We ran derived from r²SCAN and from AFQMC on cohesion (with the RPA's size correction) on MgB2C2 (space group Pnnm) and found that its cohesive energy per volume by AFQMC is 0.644 eV/Å³.